IrMgGd4 (#216) / DFT-r2SCAN / calculated band gap 0.00 eV
Li2Pt3Ti (#65) / DFT-r2SCAN / calculated band gap 0.00 eV